Simulation summary

We ran r2SCAN on orthorhombic CaSiP2 in Fdd2 and found that its unit cell volume is 697.3 Å³ and its number of formula units Z is 8.